ScMg<sub>6</sub>Ag (space group P-6m2) | r2SCAN | ⟨q<sub>Bader</sub>⟩(Sc): -3.15 e | ⟨q<sub>Bader</sub>⟩(Mg): 1.02 e | ⟨q<sub>Bader</sub>⟩(Ag): -2.05 e
Ca<sub>2</sub>Ni<sub>2</sub>Ga<sub>3</sub> (space group C2/m) | r2SCAN | ⟨q<sub>Bader</sub>⟩(Ca): 1.33 e | ⟨q<sub>Bader</sub>⟩(Ni): -0.79 e | ⟨q<sub>Bader</sub>⟩(Ga): -0.35 e
CdScF<sub>5</sub> (space group C2/c) | r2SCAN | ⟨q<sub>Bader</sub>⟩(Cd): 1.56 e | ⟨q<sub>Bader</sub>⟩(Sc): 2.26 e | ⟨q<sub>Bader</sub>⟩(F): -0.76 e
Pd<sub>7</sub>SnAs<sub>2</sub>Te<sub>2</sub> (space group I4/mmm) | r2SCAN | ⟨q<sub>Bader</sub>⟩(Pd): -0.19 e | ⟨q<sub>Bader</sub>⟩(Sn): 0.82 e | ⟨q<sub>Bader</sub>⟩(As): 0.16 e | ⟨q<sub>Bader</sub>⟩(Te): 0.11 e
InSbS<sub>3</sub> (space group Pnma) | r²SCAN+rVV10 | ⟨q<sub>Bader</sub>⟩(In): 1.43 e | ⟨q<sub>Bader</sub>⟩(Sb): 1.28 e | ⟨q<sub>Bader</sub>⟩(S): -0.90 e
Sr<sub>3</sub>Ag<sub>9</sub>Zn<sub>2</sub> (space group Immm) | r2SCAN | ⟨q<sub>Bader</sub>⟩(Sr): 1.40 e | ⟨q<sub>Bader</sub>⟩(Ag): -0.47 e | ⟨q<sub>Bader</sub>⟩(Zn): 0.03 e
Mg<sub>3</sub>NiPt<sub>2</sub>In<sub>3</sub> (space group P-62m) | r2SCAN | ⟨q<sub>Bader</sub>⟩(Mg): 1.60 e | ⟨q<sub>Bader</sub>⟩(Ni): -0.94 e | ⟨q<sub>Bader</sub>⟩(Pt): -1.96 e | ⟨q<sub>Bader</sub>⟩(In): 0.02 e
Ca<sub>7</sub>Pd<sub>3</sub> (space group P6<sub>3</sub>mc) | r2SCAN | ⟨q<sub>Bader</sub>⟩(Ca): 1.10 e | ⟨q<sub>Bader</sub>⟩(Pd): -2.55 e
ScHfIrPd (space group F-43m) | r2SCAN | ⟨q<sub>Bader</sub>⟩(Sc): 1.62 e | ⟨q<sub>Bader</sub>⟩(Hf): 1.71 e | ⟨q<sub>Bader</sub>⟩(Ir): -2.14 e | ⟨q<sub>Bader</sub>⟩(Pd): -1.19 e
ZrTi<sub>2</sub>Ni<sub>4</sub>As<sub>4</sub> (space group Pm) | r2SCAN | ⟨q<sub>Bader</sub>⟩(Zr): 1.62 e | ⟨q<sub>Bader</sub>⟩(Ti): 1.44 e | ⟨q<sub>Bader</sub>⟩(Ni): -0.17 e | ⟨q<sub>Bader</sub>⟩(As): -0.95 e
Ag<sub>8</sub>Au<sub>4</sub>Ge (space group Pm) | r2SCAN | ⟨q<sub>Bader</sub>⟩(Ag): 0.13 e | ⟨q<sub>Bader</sub>⟩(Au): -0.30 e | ⟨q<sub>Bader</sub>⟩(Ge): 0.19 e
KLiMnBr6 (space group P312) | r²SCAN+U+rVV10 | ⟨q<sub>Bader</sub>⟩(K): 0.86 e | ⟨q<sub>Bader</sub>⟩(Li): 0.90 e | ⟨q<sub>Bader</sub>⟩(Mn): 1.46 e | ⟨q<sub>Bader</sub>⟩(Br): -0.54 e
PuRu<sub>2</sub>Si<sub>2</sub> (space group I4/mmm) | r2SCAN | ⟨q<sub>Bader</sub>⟩(Pu): 1.51 e | ⟨q<sub>Bader</sub>⟩(Ru): -1.01 e | ⟨q<sub>Bader</sub>⟩(Si): 0.26 e
AgAuZn<sub>4</sub> (space group C2/m) | r2SCAN | ⟨q<sub>Bader</sub>⟩(Ag): -0.27 e | ⟨q<sub>Bader</sub>⟩(Au): -0.85 e | ⟨q<sub>Bader</sub>⟩(Zn): 0.28 e
Hf<sub>3</sub>PtCu<sub>2</sub>Zn<sub>3</sub> (space group P-62m) | r2SCAN | ⟨q<sub>Bader</sub>⟩(Hf): 1.64 e | ⟨q<sub>Bader</sub>⟩(Pt): -1.56 e | ⟨q<sub>Bader</sub>⟩(Cu): -1.37 e | ⟨q<sub>Bader</sub>⟩(Zn): -0.21 e
Pt<sub>2</sub>Cu<sub>3</sub>Au<sub>2</sub> (space group C2/m) | r2SCAN | ⟨q<sub>Bader</sub>⟩(Pt): -0.33 e | ⟨q<sub>Bader</sub>⟩(Cu): 0.34 e | ⟨q<sub>Bader</sub>⟩(Au): -0.18 e
CuZn<sub>2</sub>Al (space group Pmmn) | r2SCAN | ⟨q<sub>Bader</sub>⟩(Cu): -0.60 e | ⟨q<sub>Bader</sub>⟩(Zn): -0.25 e | ⟨q<sub>Bader</sub>⟩(Al): 1.10 e
Ni<sub>3</sub>RhIr<sub>2</sub> (space group Fddd) | r2SCAN | ⟨q<sub>Bader</sub>⟩(Ni): 0.22 e | ⟨q<sub>Bader</sub>⟩(Rh): -0.07 e | ⟨q<sub>Bader</sub>⟩(Ir): -0.29 e
C<sub>7</sub>H<sub>6</sub>O<sub>4</sub>S<sub>3</sub> (space group P2<sub>1</sub>/c) | r²SCAN+rVV10 | ⟨q<sub>Bader</sub>⟩(C): 0.46 e | ⟨q<sub>Bader</sub>⟩(H): 0.08 e | ⟨q<sub>Bader</sub>⟩(O): -1.18 e | ⟨q<sub>Bader</sub>⟩(S): 0.34 e
La<sub>5</sub>In<sub>4</sub>Al (space group P4/mmm) | r2SCAN | ⟨q<sub>Bader</sub>⟩(La): 1.17 e | ⟨q<sub>Bader</sub>⟩(In): -1.17 e | ⟨q<sub>Bader</sub>⟩(Al): -1.17 e
Rb<sub>3</sub>Sc<sub>2</sub>CrS<sub>6</sub> (space group C2/m) | r2SCAN | ⟨q<sub>Bader</sub>⟩(Rb): 0.79 e | ⟨q<sub>Bader</sub>⟩(Sc): 1.89 e | ⟨q<sub>Bader</sub>⟩(Cr): 1.45 e | ⟨q<sub>Bader</sub>⟩(S): -1.27 e
C<sub>14</sub>H<sub>20</sub>N<sub>2</sub>S<sub>2</sub> (space group P-1) | r²SCAN+rVV10 | ⟨q<sub>Bader</sub>⟩(C): 0.11 e | ⟨q<sub>Bader</sub>⟩(H): 0.04 e | ⟨q<sub>Bader</sub>⟩(N): -1.17 e | ⟨q<sub>Bader</sub>⟩(S): 0.04 e
PdAl<sub>2</sub> (space group Fm-3m) | r2SCAN | ⟨q<sub>Bader</sub>⟩(Pd): -3.37 e | ⟨q<sub>Bader</sub>⟩(Al): 1.69 e
C<sub>12</sub>H<sub>12</sub>Cl<sub>3</sub>FN<sub>4</sub>O<sub>3</sub>S (space group P1) | r²SCAN+rVV10 | ⟨q<sub>Bader</sub>⟩(F): -0.68 e